First-principles data

Compound; Space group; Theory; Result
brownmillerite Ca2MnGaO5; Ima2; r²SCAN+U; total magnetic moment per formula unit 4.00 μB
Na3LiGa4Si8O24; P2; r²SCAN; total spin moment 0.00 μB/formula unit